compound; space group; system; functional; remark; result
Ti4AsN3; P63/mmc; -; r2SCAN meta-GGA; -; ρ × λ (worst axis) 22.6 ×10⁻¹⁶ Ω m²
TaLi5O5; C2/c; T = 300 K; r2SCAN meta-GGA; -; "median mean free path Λ of thermal energy carriers 21 nm; median heat-carrier speed 3.2 km/s; κ-weighted median phonon relaxation time 6.3 ps"
AgHgCl; Pmn21; -; r2SCAN+rVV10; -; "EFG asymmetry parameter η at the Ag site 0.76; Vzz(Cl) 6.43 ×10²¹ V/m²; EFG asymmetry parameter η at the Cl site 0.13; unsigned quadrupole coupling constant (QCC) of Cl 12.7 MHz; highest nuclear quadrupole resonance frequency of chlorine 6.37 MHz"
OsRbF6; R-3m; -; SevenNet-l3i5 (machine-learned potential); -; "elastic stiffness c44 5.61 GPa; ν_VRH 0.329; longitudinal sound speed in the polycrystalline material 2.557 km/s; shear sound speed (polycrystalline) 1.290 km/s; Debye temperature from elastic constants 165.9 K"
AlGaFe; Pmmm; -; r2SCAN meta-GGA; -; "elastic shear modulus 71.9 GPa; Young's modulus of elasticity 177 GPa; Poisson coefficient 0.23; volumetric mass density 5.46 g/cc; inverse volume compressibility 108 GPa; universal anisotropy index A^U 1.3"
BaIrCu2; R-3m; -; r2SCAN+rVV10; -; mean atomic volume 21.2 A^3/atom
Zn3Ni2Co; Cmmm; -; r2SCAN meta-GGA; -; "d ln μ/d ln V of the magnetic moment μ 0.91; inverse volume compressibility 156 GPa"
In4AuIr; P4/mmm; -; r2SCAN meta-GGA; -; calculated bandgap energy 0.00 eV
BaMgCu2; R-3m; -; r2SCAN meta-GGA; -; "mean Bader charge on barium atoms 1.11 e; mean Bader charge on magnesium atoms 1.34 e; mean Bader charge on copper atoms -1.23 e"
HgAg2SiTe4; I-42m; conduction-band electrons; HSE06 + spin-orbit coupling; -; "Seebeck coefficient at 900 K and a carrier concentration of 1e+18 cm⁻³ -306 μV/K; Seebeck coefficient at 900 K and a carrier concentration of 1e+19 cm⁻³ -263 μV/K; Seebeck coefficient at 900 K and a carrier concentration of 1e+20 cm⁻³ -141 μV/K"
Gd3Pt2Tl3; P-62m; -; r2SCAN meta-GGA; -; "shortest Gd–Pt bond length 2.98 Å; shortest Pt–Tl bond length 3.07 Å"
Fe2Rh6Ir; C2/m; -; r2SCAN meta-GGA; -; density of states at the Fermi energy 1.05 per eV per atom
C10H13Cl3CoN4; Cc; -; r2SCAN+rVV10; -; "DOS effective mass md* of the conduction band 4.6 m_e; Nc at 300 K 2.5e+20 per cm³; energy separation to the next conduction band of the same spin 0.00 eV; ΔE from CBM to opposite-spin CBM 0.70 eV; hole effective mass mp* 36 m_e; hole density-of-states effective mass 10 m_e"
AgGdSi; P-62m; Ag_i diffusion, path: the easiest; r2SCAN on a learned potential's paths; -; Em 0.25 eV
film of cubic YPt3 (111) on rock-salt MgO (100), coincidence cell 2; -; -; r2SCAN+rVV10; -; "shortest nearest-neighbour distance across the interface 2.31 Å; interface dipole potential step ΔV 1.33 eV"
amorphous Nb67La33 oxide; -; -; r2SCAN+rVV10; a learned potential made the glass; "harmonic heat capacity at 500 K 0.495 J g⁻¹ K⁻¹; harmonic heat capacity at 600 K 0.511 J g⁻¹ K⁻¹"
NiPS3; C2/m; T = 600 K; r2SCAN+rVV10; -; "lattice contribution to the thermal conductivity 4.5 W m⁻¹ K⁻¹; phonon thermal conductivity of the isotopically pure crystal 4.5 W m⁻¹ K⁻¹; lattice thermal conductivity of a polycrystal with 100 nm grains 3.2 W m⁻¹ K⁻¹; phonon thermal diffusivity 2.1 mm²/s; isochoric heat capacity Cv 2.14 MJ/(m³ K); anharmonic linewidth/frequency (heat-capacity-weighted, %) 2.5"
Ga2PtSc3; P4/mmm; -; r2SCAN meta-GGA; -; "⟨V_Bader⟩(Sc) 11.4 Å³; ⟨V_Bader⟩(Pt) 26.8 Å³; ⟨V_Bader⟩(Ga) 24.6 Å³"
Pd3In; Pm-3m; +0.75% biaxial strain in the (111) plane; HSE06 hybrid DFT; -; frequency of the lowest Γ-point optical mode (negative values denote imaginary frequencies) 114.3 1/cm
Sn4In2Ir4Ba; I-42m; -; HSE06 hybrid DFT; -; "calculated direct gap Eg^dir 0.58 eV; calculated electronic band gap Eg with SOC included 0.16 eV; calculated direct gap Eg,dir with spin-orbit coupling included 0.42 eV"
Hf4S; Pm-3m; -; DFT (PBEsol); -; "average DOS within approximately ±0.2 eV of the Fermi level 0.713 states/eV per atom; GH 75.93 GPa; Hill Young's modulus EH 192.1 GPa; elastic stiffness c11 298.0 GPa; elastic stiffness c12 55.63 GPa; elastic stiffness c44 55.00 GPa"
ZrSrNa2F8; I-4; -; r2SCAN meta-GGA; -; calculated bandgap energy 6.95 eV
ZrSe2/ZrS2 bilayer; -; -; r2SCAN+rVV10 with HSE06 band edges; this method failed a lab check: barrier for holes; Ev(ZrS2) - Ev(ZrSe2) -0.988 eV
AlTc4Ti; Cmmm; -; r2SCAN meta-GGA; -; "absorption cross section per particle volume (C_abs/V) for a small sphere immersed in water, 400 to 700 nm 5.4 μm²/μm³; absorption cross section per particle volume (C_abs/V) for a small sphere immersed in water, 700 to 1350 nm 2.7 μm²/μm³"